Computed values

r²SCAN run on Mg3(PO4)2 [P-1] finished: computed smallest valence-to-conduction band separation at the same k-point = 5.94 eV